Computed values

1L-MoSSe/1L-GeH
functional: r2SCAN+rVV10 with HSE06 band edges
remark: this method failed a lab check: barrier for holes
VBO (GeH relative to MoSSe): 0.474 eV

ThHTeI in R3m, at 600 K
functional: r2SCAN+rVV10
median mean free path of heat-carrying phonons: 31 nm
v_median of heat-carrying phonons: 2.0 km/s
median τph (heat carriers): 13 ps

monoclinic B5CaNaO9 in P2_1/c, #14
functional: DFT (r2SCAN)
C46: 6.9 GPa

matlockite-type ClFSr
functional: the RPA on formation and cohesion (on r2SCAN's orbitals)
RPA cohesive energy: 4.72 eV atom⁻¹
RPA-calculated E_form: -3.58 eV atom⁻¹

orthorhombic GeSe in Cmc2_1, #36, (100) slab
functional: r2SCAN+rVV10
γ_surf: 0.2 J/m2

monoclinic Li5O5Ta in C2/m, #12, Ta-site Ti
functional: hybrid DFT (HSE06)
(+/-) thermodynamic transition level above the valence band edge: 1.12 eV
(+/-) thermodynamic transition level below the conduction band edge: 4.24 eV
(-/2-) thermodynamic transition level above the valence band edge: 5.36 eV
(-/2-) thermodynamic transition level below the conduction band edge: 0.01 eV

rhombohedral As3KO12Sn2 in R-3c, #167
functional: hybrid DFT (HSE06)
calculated smallest direct gap: 4.17 eV
calculated band gap in the presence of spin-orbit coupling: 4.17 eV
calculated lowest direct energy gap with spin–orbit effects: 4.17 eV

trigonal BeCaHN in P3m1, #156
functional: DFT (r2SCAN)
bulk modulus K: 88 GPa

CaAg6Au6 in Immm
functional: DFT (r2SCAN)
Ca 3d partial density of states at the Fermi level per eV per Ca atom: 0.30
Ag 4d partial density of states at the Fermi level per eV per Ag atom: 0.039
Au 5d partial density of states at the Fermi level per eV per Au atom: 0.074

tetragonal AlLaMgPt2 in I-4m2, #119
functional: DFT (r2SCAN)
real relative permittivity (n² − k²) at 633 nm: -8.4
ε″(633 nm): 12

orthorhombic ordered Mg0.5Zn0.5Se in Pmn2_1, #31
functional: r2SCAN+rVV10 with HSE06 band edges
p-type limit of EF − EV: -0.07 eV
EC − EF at the n-type dopability limit: -0.08 eV

RbK2AcI6 in R3
functional: r2SCAN+rVV10
distance to the convex hull: 73 meV atom⁻¹
crystal binding energy relative to isolated atoms: 3.23 eV atom⁻¹
theoretical density: 3.78 g/cm³
energy of formation including the spin-orbit interaction: -1.690 eV atom⁻¹

polar orthorhombic O2Zr, free carriers (electrons)
functional: PBEsol on HSE06 bands with spin–orbit coupling
total density-of-states effective mass at 300 K: 6.4 mₑ
effective density of states (300 K): 41 ×10¹⁹ per cm³
modeled Seebeck coefficient at a carrier concentration of 1 × 10¹⁸ cm⁻³ and 300 K: -670 μV/K
PF_max (model, 300 K): 8.5 μW/(cm K²)
high-frequency dielectric constant: 4.80
static dielectric constant: 26.4

tetragonal InRh2Si2 in I4/mmm, #139
functional: DFT (r2SCAN)
λ at the reflectance dip: 560 nm
reflectance at the dip: 41 %

crystalline Hf3AlC4 on a-Al2O3, with 2 interfacial O atoms per nm²
functional: DFT (r2SCAN)
remark: a learned potential made the glass
vacuum WF of the gate electrode with the dielectric removed: 4.464 eV
work of separation with slabs frozen at the interface geometry: 3.262 J/m2

tetragonal Be2P4PbSn in I-4, #82
functional: DFT (PBEsol)
remark: without LO-TO splitting
ω_max(Γ): 602 cm^-1